DFT results

[r²SCAN] Pd4Sb3Sr2Y (P-4m2): formation energy = -0.93 eV/atom
[r²SCAN+rVV10 with HSE06 band edges] SrTiN2(001) [P4/nmm]/Bi2SiO5(100) [Cmc21] interface: valence offset (film less substrate) = 1.71 eV, conduction offset (film less substrate) = -0.113 eV
[rVV10] O3-CoO2: net magnetic moment = 0.30 μB/atom
[r²SCAN] GeNi3S4 (Pmm2): lattice constant a = 3.596 Å, lattice constant b = 7.166 Å, lattice constant c = 5.157 Å, density = 4.710 g/cm³, mean distance to the nearest neighbour = 2.180 Å
[MS0] CrNi6Sn (P4/mmm) (remark: doubtful): volume = 11.7 Å³/atom
[r²SCAN+rVV10 with HSE06 band edges] Fm-3m Pd(111) on P3121 GeO2(10-11) (remark: this method failed a lab check: a barrier's change between two metals on one substrate): electron barrier = 1.82 eV, hole barrier = 3.61 eV
[r²SCAN+U] Mn2O12S3 (R-3), T/K = 300: frequency below which heat is carried (50%) = 47 cm-1
[r²SCAN+rVV10] Cl8Cs3Pa (I-42m): hole mass (in the ab plane) = 11 m_e, hole mass (along c) = 7.8 m_e
[r²SCAN] IrTi4Zn3 (Pmmm) (remark: doubtful: it relaxed to a cell whose proportions differ from the given one's by over 8%): lowest optical phonon at the zone centre (negative if imaginary) = 65.86 cm⁻¹
[r²SCAN+rVV10] C6H10N3O6PZn (P-1): electrons per atom (filled shells, O 2p) = 5.0, band centre from the valence band top (filled shells, O 2p) = -3.07 eV, electrons per atom (filled shells, N 2p) = 3.8, band centre from the valence band top (filled shells, N 2p) = -5.97 eV, electrons per atom (filled shells, H 1s) = 0.6, band centre from the valence band top (filled shells, H 1s) = -6.61 eV
[r²SCAN] Co4Ge6Sc (I-42m): elastic constant (C11) = 268 GPa, elastic constant (C12) = 74.4 GPa, elastic constant (C13) = 91.5 GPa, elastic constant (C33) = 286 GPa, elastic constant (C44) = 81.0 GPa, elastic constant (C66) = 24.1 GPa
[r²SCAN] BCdHO3 (P21/c): mean Bader basin volume (Cd) = 14.4 Å³, mean Bader basin volume (H) = 1.3 Å³, mean Bader basin volume (B) = 1.6 Å³, mean Bader basin volume (O) = 14.5 Å³
[r²SCAN+rVV10] Rb2S(110) [Fm-3m] covered by Pb2O3(100) [P21/c]: work of separation = 0.832 J/m², shortest distance across = 2.68 Å, interface dipole = 0.981 eV
[PET-OMAD-S (machine-learned potential)] In2AlNAs2 (I-4m2): lowest optical phonon at the zone centre (negative if imaginary) = 63.35 cm⁻¹
[r²SCAN+rVV10] Cl4InTl (I41/amd): hole mass (in the ab plane) = 1.5 m_e, hole mass (along c) = 2.7 m_e
[r²SCAN+rVV10] Sn3GeTe4 (I-43m): calculated least direct gap = 0.14 eV
[r²SCAN] BaGeO4Sr (P212121): electrons per atom (filled shells, Ba 5p) = 5.9, band centre from the valence band top (filled shells, Ba 5p) = -10.53 eV, electrons per atom (filled shells, Ge 4s) = 0.5, band centre from the valence band top (filled shells, Ge 4s) = -5.84 eV, electrons per atom (filled shells, Ge 4p) = 1.0, band centre from the valence band top (filled shells, Ge 4p) = -3.07 eV
[LDA] AgCuSe4SiZn (I-4): volume = 22.0 Å³/atom
[r²SCAN] AgInTi5Zr (Pmm2): formation energy = -0.07 eV/atom
[r²SCAN] CuGa2Se4 (I-42m): resistivity times mean free path along worst axis = 42.3 ×10⁻¹⁶ Ω m²
[r²SCAN+U and HSE06] HfMnO6Sn (P42nm) (remark: signs depend on the cell's orientation): piezoelectric stress coefficient (e15) = 0.05 C/m², piezoelectric stress coefficient (e31) = 0.11 C/m², piezoelectric stress coefficient (e33) = -0.13 C/m²
[r²SCAN+rVV10] HfSnPt2S8 (P2/m), -2% biaxial strain in the (001) plane: lattice constant a = 6.112 Å, lattice constant b = 3.516 Å, lattice constant c = 11.46 Å, density = 6.366 g/cm³, mean distance to the nearest neighbour = 2.452 Å, shortest distance from Hf to its first shell of neighbours = 2.516 Å
[PET-MAD-S 1.6 (machine-learned potential)] In2Ga3AlP6 (Pmm2): lowest optical phonon at the zone centre (negative if imaginary) = 58.49 cm⁻¹, mean lattice thermal conductivity at 300 K = 28.69 W/(m K), mean lattice thermal conductivity at 300 K with a single isotope of each element = 29.19 W/(m K)
[r²SCAN] CoIr3 (I4/mmm): colour CIELAB (L*) = 88, colour CIELAB (a*) = -1, colour CIELAB (b*) = -1, colour CIELAB (C*) = 1
[r²SCAN] Mn12P3Si (P1): largest spin moment within a sphere = 3.39 μB
[HSE06] BaCaFeO6Sr (P4/nmm) (remark: doubtful: it includes the strain energy of another functional's geometry): formation energy = -2.05 eV/atom
[r²SCAN+U] Ba4Mn3O7(BO3) (Amm2): bulk modulus = 118 GPa
[r²SCAN] LaMgN3 (P-1): interband ε2 (3 eV) = 5.8, interband ε2 (5 eV) = 4.7
[HSE06] a-TaO (atomic ratio Ta:O = 28.6:71.4), chlorine at an interstitial site, mean of the individual site values (remark: this method missed its lab check; a learned potential made the glass): vertical level above valence band (charge 0 to -1) = 3.49 eV, vertical level below conduction band (charge 0 to -1) = 1.39 eV, vertical level above valence band (charge -1 to 0) = 0.25 eV, vertical level below conduction band (charge -1 to 0) = 4.63 eV
[r²SCAN] Au2Pd3Zn2 (R-3m): plasma frequency = 5.35 eV, rms Fermi velocity = 7.88 ×10⁵ m/s, resistivity times mean free path = 15.1 ×10⁻¹⁶ Ω m², lowest plasma frequency = 5.29 eV, highest plasma frequency = 5.48 eV, resistivity times mean free path along best axis = 14.5 ×10⁻¹⁶ Ω m²
[r²SCAN+rVV10] Ir(001)/La2O3(0001) interface (remark: this method failed a lab check: a work of adhesion's change between two substrates): work of separation = 1.65 J/m², work of adhesion (at most twice the metal's surface energy) = 1.65 J/m², contact angle = 122 degrees
[HSE06] VRe (P21/m), +1.5% shear strain between [010] and [100]: density of states within about 0.2 eV of the Fermi level = 0.403 states/eV per atom, mean Fermi velocity = 6.421 10⁵ m/s